Calculated properties

| formula | symmetry | system | method | remark | net magnetization [μB/atom] |
|---|---|---|---|---|---|
| rhombohedral Cs1 Ho2 Te3 | R3m, rhombohedral | - | r2SCAN | 4f moments left out | 0.00 |
| Ag16Cd7PdGe8S32 | P1 | - | r²SCANh | the magnetic order is undecided | 0.03 |
| monoclinic Bi2 O6 S1 | C2/c, monoclinic | - | r2SCAN | - | 0.00 |
| orthorhombic Ba2 Fe4 O1 S5 | Pmm2, orthorhombic | - | r2SCAN | - | 0.00 |
| tetragonal rutile VO2 | - | +1% uniaxial strain along [110] | LDA | - | 0.31 |
| trigonal Al2 Co3 Fe1 | P-3m1, trigonal | - | r2SCAN | - | 0.85 |
| Cs3Pu2Br9 | P-3m1 | - | r²SCAN+rVV10 | - | 0.00 |
| orthorhombic Au1 Na1 S1 | Ccc2, orthorhombic | - | PBEsol | - | 0.00 |
| CsCl-type CoSi | Pm-3m, cubic | +1% uniaxial strain along [001] | PBEsol+SOC | - | 0.23 |
| orthorhombic Br4 O2 Os2 Tl1 | Cmmm, orthorhombic | - | r²SCAN+rVV10 | - | 0.00 |
| K3Cd2PdF9 | P-3m1 | - | r2SCAN | - | 0.00 |
| monoclinic Ag1 Np1 O4 | P21/c, monoclinic | - | r2SCAN | - | 0.00 |
| tetragonal Au1 Cr1 Fe2 N1 | P4/mmm, tetragonal | - | MVS | - | 1.61 |
| SnAs2S2 | R-3m | - | r²SCAN+rVV10 | - | 0.00 |
| W3VS2Se4Te2 | P3m1 | - | HLE17 | - | 0.09 |
| cubic Co1 Fe4 Ir3 | Im-3m, cubic | - | r2SCAN | - | 2.21 |